compound	symmetry	theory	shortest H–N distance [angstrom]	shortest C–H distance [angstrom]	shortest C–N distance [angstrom]	shortest C–C bond length [angstrom]	shortest H–Cl distance [angstrom]
(C12H14N2)Cl2	P-1	r²SCAN+rVV10	1.06	1.08	1.34	1.37	1.98